Computed values

Compound	Space group	Functional	Cell volume (Z = 2) [Å³]
tetragonal CuNiZr	I4mm	MACE-MPA-0 (machine-learned potential)	91.84